Pd2Ir5W in Fmmm
functional: GGA-PBEsol
density: 19.73 g/cc
mean nearest-neighbour distance: 2.695 Å
lattice parameter along the a axis: 5.457 Å
unit-cell edge length b: 7.625 Å
c lattice constant: 10.99 Å
average Ir-site bond length (12 nearest neighbors): 2.721 Å

WO3 in P21/c
functional: r²SCAN
density: 7.25 g/cc
formation energy with respect to competing phases: -49 meV per atom
cohesive energy of the solid: 6.44 eV per atom
experimental value: WO3 (triclinic, P-1): density 7.16 g/cm³, cohesive energy 6.3084 eV per atom (0 K)

NbSc3N4 in P2/c
functional: r²SCAN
density: 5.32 g/cc
formation energy with respect to competing phases: 49 meV per atom
cohesive energy of the solid: 6.69 eV per atom
total density of states (TDOS) at EF: 0.27 per eV per atom

non-crystalline Zr0.95La0.05OxNy (N/(N+O) = 0.2)
functional: r2SCAN+rVV10
remark: a learned potential made the glass
density: 5.55 g/cc

ZnCN2 in I-42d
functional: r²SCAN
density: 3.35 g/cc
formation energy with respect to competing phases: -131 meV per atom
cohesive energy of the solid: 4.81 eV per atom

InAu5 in C2/m
functional: GGA-PBEsol
density: 17.28 g/cc
mean nearest-neighbour distance: 2.886 Å
lattice parameter along the a axis: 5.077 Å
unit-cell edge length b: 8.700 Å
c lattice constant: 5.128 Å
conventional-cell β: 111.1 deg

non-crystalline In0.64W0.2Ga0.09Sn0.07O1.835
functional: r2SCAN+rVV10
remark: a learned potential made the glass
density: 6.780 g/cc
Young's modulus: 90.571 GPa
mean number of nearest neighbours around a cation: 5.509
mean nearest-neighbour bond distance: 2.072 Å
E_form: -1.932 eV per atom

non-crystalline As19Ge21Sb22Se38
functional: r2SCAN+rVV10
remark: a learned potential made the glass
density: 5.02 g/cc

non-crystalline SiOxNy (N/(N+O) = 0.56)
functional: r2SCAN+rVV10
remark: a learned potential made the glass
density: 2.869 g/cc
Young's modulus: 189 GPa
mean number of nearest neighbours around a cation: 4.00
mean nearest-neighbour bond distance: 1.701 Å
E_form: -1.78 eV per atom

PtZr6Sb2 in P-62m
functional: r²SCAN
density: 8.26 g/cc
formation energy with respect to competing phases: -47 meV per atom
cohesive energy of the solid: 5.80 eV per atom
total density of states (TDOS) at EF: 0.65 per eV per atom

GaNb4B in P4/mcc
functional: r²SCAN
density: 8.13 g/cc
formation energy with respect to competing phases: 22 meV per atom
cohesive energy of the solid: 6.23 eV per atom
total density of states (TDOS) at EF: 0.63 per eV per atom

amorphous Hf64Si22Al14 oxide
functional: r2SCAN+rVV10
remark: a learned potential made the glass
density: 7.226 g/cc
Young's modulus: 133.759 GPa
mean number of nearest neighbours around a cation: 5.568
mean nearest-neighbour bond distance: 1.991 Å
E_form: -3.470 eV per atom

TaZr2C2 in C2/c
functional: r²SCAN
density: 8.71 g/cc
formation energy with respect to competing phases: 48 meV per atom
cohesive energy of the solid: 7.73 eV per atom
total density of states (TDOS) at EF: 0.32 per eV per atom

GaAg3 in P63/mmc
functional: r²SCAN
density: 9.652 g/cc
mean nearest-neighbour distance: 2.862 Å
lattice parameter along the a axis: 5.786 Å
c lattice constant: 4.668 Å
average Ga-site bond length (12 nearest neighbors): 2.878 Å

Ni34Mn3O40 in I4/mmm
functional: r2SCAN+U
density: 6.40 g/cc
formation energy with respect to competing phases: 7 meV per atom

LiSO3F in C2/m
functional: r2SCAN+rVV10
density: 2.41 g/cc
formation energy with respect to competing phases: -31 meV per atom
cohesive energy of the solid: 4.28 eV per atom